First-principles data

crystal  symmetry  system  functional  result  expt.
manganese(II) chromate  Cmmm  -  r2SCAN+U fit to orders  Weiss constant from a fit to ordered spin states 148 K  -
vanadium(IV) oxide  Pca2$_{1}$  transition: Curie  r2SCAN+U fit to orders  Weiss constant from a fit to ordered spin states 323 K; magnon stiffness by total-energy mapping analysis 331 meV Å²  VO2 (rutile, P42/mnm): Curie-Weiss temperature -720 K (magnetic susceptibility)
MnSbO$_{4}$  I4$_{1}$/a  transition: Curie  r2SCAN+rVV10 fit to orders  Weiss constant from a fit to ordered spin states 136 K  -
diiron trioxide  C2/m  transition: Curie  r2SCAN+U fit to orders  Weiss constant from a fit to ordered spin states -1352 K  Fe2O3 (hematite, R-3c): Curie-Weiss temperature -2000 K
KMn2O4  P21/m  transition: Néel  r2SCAN+U fit to orders  Weiss constant from a fit to ordered spin states 21 K; spin-wave bandwidth from exchange constants fitted to magnetic orderings 32 meV; magnon speed from a fit to the energies of magnetic configurations 2.0 km s⁻¹  -
Cs$_{2}$CoO$_{3}$  C2/m  transition: Néel  r2SCAN+U fit to orders  Weiss constant from a fit to ordered spin states -1199 K; spin-wave bandwidth from exchange constants fitted to magnetic orderings 114 meV; magnon speed from a fit to the energies of magnetic configurations 51.9 km s⁻¹  -
KCoO2  I-42d  transition: Néel  r2SCAN+rVV10 fit to orders  Weiss constant from a fit to ordered spin states -1375 K; spin-wave bandwidth from exchange constants fitted to magnetic orderings 240 meV; magnon speed from a fit to the energies of magnetic configurations 74.3 km s⁻¹  -
RbVI$_{3}$  P6$_{3}$/mmc  transition: Néel  r2SCAN+rVV10 fit to orders  Weiss constant from a fit to ordered spin states -389 K  -
MnPdF$_{4}$  I$\bar{4}$m2  -  r2SCAN+U fit to orders  Weiss constant from a fit to ordered spin states -113 K; Néel temperature in the mean-field approximation from a fit to the energies of magnetic configurations 554 K  -